Task: estimate the r²SCAN+rVV10 result for C$_{12}$H$_{8}$CoN$_{4}$O$_{2}$ (P2$_{1}$/c, #14).
Answer: electron band mass 3.80 mₑ

Task: estimate the DFT (LDA) result for MgHgZnS$_{3}$ (P3m1, #156).
Answer: electron band mass 0.12 mₑ

Task: estimate the HSE06 with spin-orbit coupling where it matters, over all directions result for TaIrGe (F$\bar{4}$3m, #216).
Answer: electron band mass 0.30 mₑ

Task: estimate the hybrid DFT (HSE06) result for KCuC$_{2}$N$_{2}$ (R$\bar{3}$m, #166).
Answer: electron band mass 0.99 mₑ